Simulation summary

DFT (r2SCAN) predicts that Pt₆RuY₄Ge₆ (No. 229) has a shear modulus of 72 GPa and a modulus of elasticity in tension of 186 GPa.
DFT (r2SCAN) predicts that ZnPtY₂ (No. 11) has an interband imaginary permittivity ε″ at 0.5 eV of 66, an interband imaginary permittivity ε″ at 0.75 eV of 57, an interband imaginary permittivity ε″ at 1 eV of 39, an interband imaginary permittivity ε″ at 1.25 eV of 30, an interband imaginary permittivity ε″ at 1.5 eV of 22 and an interband imaginary permittivity ε″ at 2 eV of 11.